Computed values

According to DFT (LDA), Mg2Sb (Fm-3m) has a unit cell volume (Z = 4) of 332.1 Å³.
According to HISS, Hf2Ti2Cu3 (P3m1) has a unit cell volume of 113.2 Å³, a number of formula units Z of 1 and a volume per atom of 16.18 Å³.
According to DFT-PBEsol, orthorhombic InGaTe2 (I222, #23) has a unit cell volume of 454.5 Å³ and a number of formula units Z of 4.
At the DFT-r2SCAN level, triclinic La4Ti3O12 (P-1, #2) shows a unit cell volume of 547.6 Å³ and a number of atoms in the cell of 38.
At the DFT-r2SCAN level, orthorhombic GdMg11Si12O36 (Pmm2, #25) shows a unit cell volume (60 atoms) of 502.8 Å³.
According to DFT (LDA), Rb2KNa3F6 (C2) has a unit cell volume of 381.2 Å³ and a number of formula units Z of 2.
According to r²SCAN+rVV10, monoclinic Cs4ThSe4 (C2/m, #12) has a unit cell volume of 696.6 Å³ and a number of formula units Z of 2.
At the DFT-r2SCAN level, tetragonal CdGa2 (I4/mmm, #139) shows a unit cell volume (Z = 2) of 116.0 Å³ and a volume per atom of 19.33 Å³.
At the DFT-PBEsol level, orthorhombic Ag2ZnBr4 (Aem2, #39) shows a unit cell volume of 789.0 Å³ and a number of formula units Z of 4.
According to r²SCAN+U, rhombohedral KU(PO4)2 (R-3, #148) has a unit cell volume (hexagonal axes, Z = 3) of 550.1 Å³ and a volume per atom of 15.28 Å³.
At the r²SCAN+U+rVV10 level, monoclinic Zn2MnCl6 (C2/c, #15) shows a unit cell volume of 830.5 Å³, a number of formula units Z of 4 and a volume per atom of 23.07 Å³.
According to DFT-PBEsol, rhombohedral LiNiTe2 (R-3m, #166) has a unit cell volume (hexagonal axes) of 249.0 Å³ and a number of atoms in the cell of 12.
According to rev-vdW-DF2, ZrSSe (Cm) has a unit cell volume (12 atoms) of 285.5 Å³ and a volume per atom of 23.79 Å³.
At the revPBE level, TiNiSb (F-43m) shows a unit cell volume of 214.6 Å³ and a number of atoms in the cell of 12.
According to PET-OMAD-S (machine-learned potential), Ca3Mg2Cu2As4 (P-3m1) has a unit cell volume of 228.9 Å³, a number of formula units Z of 1 and a volume per atom of 20.81 Å³.
According to DFT-r2SCAN, orthorhombic GeP2 (germanium diphosphide) (Pnma, #62) has a unit cell volume of 544.1 Å³ and a number of atoms in the cell of 24.
At the EAM (force field) level, cubic W5Au3 (Im-3m, #229) shows a unit cell volume of 271.0 Å³ and a number of atoms in the cell of 16.
According to DFT-r2SCAN, orthorhombic Co7Ni8Ga (Pmm2, #25) has a unit cell volume (Z = 1) of 172.2 Å³.
At the DFT-r2SCAN level, NiAs-type magnesium sulfide (P63/mmc, #194) shows a unit cell volume of 70.92 Å³ and a number of formula units Z of 2.
According to GFN1-xTB (tight binding), CaF2-type nickel disilicide has a unit cell volume (12 atoms) of 179.6 Å³ and a volume per atom of 14.97 Å³.
According to DFT-PBE, rhombohedral Cs2TiCl3Br3 (R3m, #160) has a unit cell volume (hexagonal axes, 27 atoms) of 877.0 Å³.
According to SevenNet-l3i5 (machine-learned potential), half-Heusler TaIrGe has a unit cell volume (Z = 4) of 218.6 Å³ and a volume per atom of 18.21 Å³.
According to DFT-r2SCAN, cubic CoRhCuGe (F-43m, #216) has a unit cell volume of 199.4 Å³ and a number of formula units Z of 4.
At the DFT-PBEsol level, trigonal Ba3ZrSn2O9 (P-3m1, #164) shows a unit cell volume of 212.8 Å³ and a number of formula units Z of 1.
At the DFT-r2SCAN level, orthorhombic Ba2Y2O5 (Pbam, #55) shows a unit cell volume (18 atoms) of 323.3 Å³.
At the DFT-PBE level, ScAu2 (I4/mmm) shows a unit cell volume of 112.7 Å³ and a number of formula units Z of 2.
According to vdW-DF-cx, rhombohedral CdZn3S2Te2 (R3m, #160) has a unit cell volume (hexagonal axes) of 597.2 Å³ and a number of formula units Z of 3.
At the WC level, tetragonal PdAuSn4 (P4/mmm, #123) shows a unit cell volume (Z = 1) of 141.9 Å³ and a volume per atom of 23.64 Å³.
According to DFT-r2SCAN, TlMg12Zn3Se16 (I-43m) has a unit cell volume of 1673 Å³ and a number of formula units Z of 2.
At the r²SCAN+rVV10 level, Sr5Sn2Bi6 (Pbam) shows a unit cell volume of 938.1 Å³ and a number of formula units Z of 2.
At the DFT-PBEsol level, tetragonal W3Al2 (P4/mbm, #127) shows a unit cell volume (Z = 2) of 149.8 Å³.
At the r²SCAN+D3(BJ)-ATM level, orthorhombic Ga6AlPSb6 (Imm2, #44) shows a unit cell volume (28 atoms) of 760.1 Å³.